Computed values

SrFe12O19 (P63/mmc, no. 194); LDA; volume of the conventional unit cell (64 atoms): 565.8 Å³
Ti3Nb2C4 (C2/m); PET-OMat-S (machine-learned potential); volume of the conventional unit cell (Z = 2): 211.4 Å³
TaW3Si8 (C2/m, no. 12); PET-OMat-S (machine-learned potential); volume of the conventional unit cell: 334.5 Å³; number of formula units Z: 2
Ca4BiAs (I4mm); r2SCAN; volume of the conventional unit cell (Z = 2): 363.9 Å³
SnTaO3 (C2); r2SCAN; volume of the conventional unit cell: 334.0 Å³; number of atoms in the cell: 20
YSi3 (I4/mmm, no. 139); HSE06; volume of the conventional unit cell: 560.2 Å³; number of atoms in the cell: 32
Sr2AuBi (Fm-3m, no. 225); r²SCAN+rVV10; volume of the conventional unit cell: 495.2 Å³; number of formula units Z: 4
Hf4TaNbSe6Te6 (P1, no. 1); rVV10; volume of the conventional unit cell: 498.7 Å³; number of formula units Z: 1
Ta2NiPd11Al2 (I4/mmm); r2SCAN; volume of the conventional unit cell: 468.7 Å³; number of atoms in the cell: 32
ZnMn2Ti3(PO4)6 (R3, no. 146); HSE06; volume of the conventional unit cell (hexagonal axes): 1331 Å³; number of atoms in the cell: 108
Ba2Fe3O6Te (P42/mmc); r2SCAN; volume of the conventional unit cell: 1014 Å³; number of formula units Z: 4
La2Rh4ZnGe3 (P-4m2, no. 115); r2SCAN; volume of the conventional unit cell: 185.2 Å³; number of atoms in the cell: 10
ordered CuIn0.5Ga0.5O2 (R-3m, no. 166); r2SCAN; volume of the conventional unit cell (hexagonal axes): 588.8 Å³; number of atoms in the cell: 48
VGeAs (P4/nmm, no. 129); r2SCAN; volume of the conventional unit cell: 91.20 Å³; number of formula units Z: 2
Ca2TiO4 (P4122, no. 91); r2SCAN; volume of the conventional unit cell (Z = 4): 380.9 Å³; volume per atom: 13.60 Å³
AlCu (R-3m, no. 166); PBE; volume of the conventional unit cell (hexagonal axes): 82.86 Å³; number of atoms in the cell: 6
Rb5AuO2Te (P4/mmm, no. 123); PBEsol+D3; volume of the conventional unit cell: 292.5 Å³; number of formula units Z: 1
MgCoSb6 (C2/m, no. 12); r²SCAN+rVV10; volume of the conventional unit cell: 4264 Å³; number of formula units Z: 20
D022 VNi3 (I4/mmm, no. 139); vdW-DF3-opt2; volume of the conventional unit cell (8 atoms): 87.76 Å³; volume per atom: 10.97 Å³
SbAsS2F2 (Pmn21); r²SCAN+rVV10; volume of the conventional unit cell: 210.1 Å³; number of formula units Z: 2
LiNi6Si6 (P6/mmm); r2SCAN; volume of the conventional unit cell: 457.1 Å³; number of atoms in the cell: 39
Ge2SSe (R-3m); LDA; volume of the conventional unit cell (hexagonal axes): 236.7 Å³; number of formula units Z: 3
FeRh2Al3 (P4/mmm, no. 123); PBEsol; volume of the conventional unit cell (6 atoms): 75.25 Å³
Sr4BeCdP2As2 (Pm); r2SCAN; volume of the conventional unit cell: 280.5 Å³; number of atoms in the cell: 10
Ba4ZrTi3O12 (I4mm, no. 107); HSE06; volume of the conventional unit cell: 530.0 Å³; number of formula units Z: 2; volume per atom: 13.25 Å³
NaYPb2O6 (P4/mmm, no. 123); SevenNet-l3i5 (machine-learned potential); volume of the conventional unit cell (Z = 1): 149.9 Å³; volume per atom: 14.99 Å³
Li2CN2 (I4/mmm, no. 139); r2SCAN; volume of the conventional unit cell (Z = 2): 116.9 Å³; volume per atom: 11.69 Å³
Zr2TiRh3 (Immm); r2SCAN; volume of the conventional unit cell: 203.8 Å³; number of atoms in the cell: 12
HfNb2Mo3 (Cmmm, no. 65); PBEsol; volume of the conventional unit cell: 200.5 Å³; number of atoms in the cell: 12
Ta5MoCN5 (P3m1); r²SCAN+SOC; volume of the conventional unit cell: 129.1 Å³; number of atoms in the cell: 12
LaN2 (Fm-3m, no. 225); rSCAN; volume of the conventional unit cell: 197.5 Å³; number of formula units Z: 4
In3Ga2As5 (Cm, no. 8); PBE; volume of the conventional unit cell: 542.4 Å³; number of formula units Z: 2; volume per atom: 27.12 Å³